compound & space group & system & theory & remark & result & measured \\
\hline
wurtzite ZnO & P63mc & S on O's site next to interstitial Li & PBE0 & - & pairing energy (positive if bound) for (S$_\text{O}$-Li$_\text{i}$)$^{•}$ from S$_\text{O}^{×}$ + Li$_\text{i}^{•}$ 0.14 eV & - \\
Al$_{3}$PtTi$_{2}$ & P3m1 & - & PET-OMat-S (machine-learned potential) & - & bulk modulus B 111 GPa & - \\
VOF$_{2}$ & P2 & - & r²SCAN+U shifted to the HSE06 gap & - & refractive index for 589 nm light polarised parallel to the c-axis 1.66; refractive index along the b axis at 589 nm 1.87; refractive index n along [100] at λ = 589 nm 1.91 & - \\
RbF$_{2}$ & I4/mmm & +2% uniaxial strain along [100] & r2SCAN & - & electronic density of states near the Fermi level (within about 0.2 eV) 1.398 states/eV per atom; average Fermi velocity 1.203 10⁵ m/s; total energy per atom referenced to zero strain 0.559 meV atom⁻¹; tension-positive uniaxial stress 0.543 GPa & - \\
Sc4MgC2Te & P-6m2 & - & r2SCAN & - & E$_{f}$ -0.70 eV per atom & - \\
TaPdF$_{6}$ & Fm$\bar{3}$m & - & PBEsol & - & E$_{f}$ -2.42 eV per atom & - \\
BaLi$_{2}$GeSe$_{3}$S & Cm & - & r²SCAN+rVV10 & - & E$_{hull}$ 4 meV atom⁻¹; atomisation energy per atom 3.95 eV per atom; crystal density 4.16 g cm⁻³ & - \\
RhAsP & P2$_{1}$ & - & r²SCAN shifted to the HSE06 gap & - & long-wavelength index of refraction 4.50; electronic contribution to the dielectric constant 20.2; refractive index at 589 nm 4.84; Δn(λ → ∞) 0.106; birefringence (λ = 589 nm) 0.737; direct optical absorption onset E$_{onset}$ at 1 μm⁻¹ 1.09 eV & - \\
Be (10$\bar{1}$1) surface & P6$_{3}$/mmc & Be termination above Be & r2SCAN & - & surface energy 1.95 J/m² & Be (hcp, P63/mmc): mean surface energy 1 J/m² \\
ordered IrSn$_{0.5}$Ge$_{0.5}$ & Pmmn & - & r2SCAN & - & interband ε$_{2}$ at 3 eV 9.7; interband ε$_{2}$ at 5 eV 12 & - \\
CrAcO$_{4}$ & I4$_{1}$/amd & - & r²SCAN+U & - & theoretical E$_{g}$ 0.55 eV & - \\
Rb$_{2}$SiSeS$_{2}$ & C2/m & - & r²SCAN+rVV10 & - & electron band mass 0.95 m_e & - \\
Bi$_{14}$O$_{36}$Se$_{5}$ & C2 & point defect Bi$_\text{i}$ & HSE06 & - & (+1/+3) defect level above the top of the valence band 2.43 eV; (+1/+3) defect level below the bottom of the conduction band 1.43 eV & - \\
kyanite-type Al$_{2}$GeO$_{5}$ & P$\bar{1}$ & - & GW (G₀W₀@r²SCAN) & - & theoretical E$_{g}$ 7.40 eV & - \\
monoclinic CsCe(CO3)2 & C2/c, monoclinic & - & r²SCAN+U & - & depth of the opposite-spin VBM below the overall VBM 2.06 eV; spin splitting between the conduction band edges 0.72 eV & - \\
PtLa$_{6}$As$_{2}$S$_{3}$ & C2/m & - & r²SCAN+rVV10 & - & net μ$_{spin}$ (SOC) 0.34 μB per formula unit & - \\
Sn$_{3}$PdY$_{2}$ & Cm & - & r2SCAN & - & theoretical E$_{g}$ 0.00 eV & - \\
AlIn$_{4}$P$_{2}$Sb$_{3}$ & Imm2 & on the lattice of In4AlAs2Sb3 & r2SCAN & - & theoretical minimum vertical band gap 0.160 eV & - \\
NdSb (100) grown on CaSe (100) & - & - & r²SCAN+rVV10 & this method failed a lab check: work of separation & interface separation energy 0.471 J/m² & - \\
Mn2Fe2N & P4/mmm & - & PBEsol & - & cell volume per atom 9.9 Å³ per atom & - \\
InGa3N2As2 & P3m1 & (11-20) surface, 3.6 Å film & HSE06 & doubtful: it includes the strain energy of another functional's geometry & surface energy -0.11 J/m² & - \\
GaCaGe & Imm2 & - & r2SCAN & - & absorption cross section per particle volume (C$_{abs}$/V) for a small sphere immersed in water, 400 to 700 nm 13 μm²/μm³; absorption cross section per particle volume (C$_{abs}$/V) for a small sphere immersed in water, 700 to 1350 nm 5.4 μm²/μm³ & - \\
ZnMg$_{2}$Se$_{2}$S & Cmc2$_{1}$ & - & r2SCAN & - & P$_{s}$ 52.8 μC/cm2; ferroelectric switching barrier (upper bound) 90.8 meV atom⁻¹; upper bound on the polar well depth 90.8 meV atom⁻¹; intrinsic coercive field E$_{c}$ (upper bound) 23.0 MV/cm; E$_{nonpolar}$ − E$_{polar}$ 90.8 meV atom⁻¹ & - \\
Fd-3m PrMg2(111) on Fm-3m HfO2(111) & - & - & r²SCAN+rVV10 & - & shortest nearest-neighbor distance across the interface 2.16 angstrom; interface dipole (ID) -0.17 eV & - \\
RuNb$_{3}$Zr & R3m & - & PET-OMAD-S (machine-learned potential) & - & VRH shear modulus G 56.55 GPa; Young's modulus E in the Hill approximation 152.4 GPa; maximum zone-centre vibrational frequency of the computational cell 219.5 cm⁻¹; mixing enthalpy with respect to R$\bar{3}$m Zr$_{4}$Ru and R$\bar{3}$m Nb$_{4}$Ru 45.52 meV atom⁻¹; Poisson's ratio from the Hill-averaged bulk and shear moduli 0.348; longitudinal acoustic velocity (polycrystalline average) 5.154 km s⁻¹ & - \\
VYKBr$_{6}$ & P$\bar{3}$1c & - & r²SCAN+U+rVV10 & - & depth of the opposite-spin VBM below the overall VBM 1.61 eV; spin splitting between the conduction band edges 0.08 eV & - \\
trigonal Si$_{3}$N$_{4}$ (10$\bar{1}$0)/Zr$_{3}$GeO$_{8}$ (101) heterointerface & - & - & r²SCAN+rVV10 with HSE06 band edges & - & valence-band edge of Si$_{3}$N$_{4}$ above that of Zr$_{3}$GeO$_{8}$ 1.29 eV; conduction-band edge of Si$_{3}$N$_{4}$ above that of Zr$_{3}$GeO$_{8}$ 1.72 eV & - \\
In$_{2}$S$_{2}$Se & I4$_{1}$md & - & PBEsol & - & theoretical E$_{g}$ 1.66 eV & - \\
VBO$_{3}$ & P2$_{1}$/m & - & r²SCAN+U & - & average atomic basin volume of vanadium from Bader analysis 8.1 Å^3; average atomic basin volume of boron from Bader analysis 1.5 Å^3; average atomic basin volume of oxygen from Bader analysis 12.6 Å^3 & - \\
C28H26Sn2 & P-1 & - & r²SCAN+D3(BJ) & - & cell volume per atom 10.3 Å³ per atom & - \\
Ba$_{2}$PbO$_{4}$ (101) contacted by hexagonal C (0001), lattice match 2 & - & - & r²SCAN+rVV10 with HSE06 band edges & this method failed a lab check: a barrier's change between two metals on one substrate & electron injection barrier 1.50 eV; hole injection barrier 0.907 eV & - \\
Eu$_{2}$CaAsCl$_{3}$ & P4/mmm & - & r²SCAN+rVV10 & - & optical dielectric constant (real part, 633 nm) 5.2; imaginary part of the dielectric function at 633 nm 1.9 & - \\